DFT-PBEsol run on tetragonal MgB2S4 [#87] finished: cell volume V = 235.2 Å³, number of atoms in the cell = 14
DFT-PBEsol run on monoclinic TiGe2O6 [#5] finished: unit cell volume (Z = 2) = 274.5 Å³
DFT (LDA) run on monoclinic GaAlN2 [#8] finished: unit-cell volume = 256.6 Å³, number of formula units Z = 6
DFT (r2SCAN) run on rhombohedral GaGeSb [#166] finished: conventional cell volume (hexagonal axes) = 484.8 Å³, number of formula units Z = 6
DFT (r2SCAN) run on rhombohedral Zr2VFe3 [#166] (remark: doubtful) finished: cell volume V (hexagonal axes) = 276.6 Å³, number of formula units Z = 3
DFT (r2SCAN) run on cubic Cu2Se [#224] finished: unit cell volume (Z = 2) = 138.7 Å³
DFT-PBEsol run on hexagonal Sc2NS [#194] finished: conventional cell volume = 111.6 Å³, number of formula units Z = 2, volume per atom = 13.95 Å³
rigid-ion Morse (force field) run on orthorhombic BaCaTi2O6 [#25] (remark: doubtful) finished: unit cell volume = 121.2 Å³, number of formula units Z = 1
hybrid DFT (HSE06) run on orthorhombic Sr4O2TeSe [#38] finished: cell volume (Z = 2) = 433.5 Å³
SevenNet-0 (machine-learned potential) run on tetragonal ScZrZn2 [#123] finished: conventional cell volume = 75.70 Å³, number of formula units Z = 1
WC run on tetragonal CaScAs [#129] finished: unit-cell volume = 137.4 Å³, number of atoms in the cell = 6
PET-OMat-S (machine-learned potential) run on rhombohedral Al2PAs [#160] finished: volume of the unit cell (hexagonal axes) = 266.0 Å³, number of formula units Z = 3
PBE+U run on Ba2LuVO6 [Fm-3m] finished: unit cell volume (40 atoms) = 559.6 Å³
DFT (r2SCAN) run on Ba2FeRuO6 [R-3m] finished: conventional cell volume (hexagonal axes, 60 atoms) = 801.0 Å³, volume per atom = 13.35 Å³
r²SCAN+SOC run on tetragonal BaMg4Ga2Si [#123] finished: unit-cell volume = 191.3 Å³, number of atoms in the cell = 8
WC run on hexagonal SrAuBi [#187] finished: unit cell volume (3 atoms) = 89.63 Å³